| Formula | Space group | Method | Volume [Å³/atom] |
|---|---|---|---|
| Li₂GaMoO₄ | No. 13 | r2SCAN+U | 9.4 |
| In₄Ga₂NPSb₄ | No. 25 | DFT-r2SCAN | 27.4 |
| zirconium dialuminide | No. 141 | DFT-r2SCAN | 17.9 |
| AuAlSe₂ | No. 5 | r2SCAN+rVV10 | 24.2 |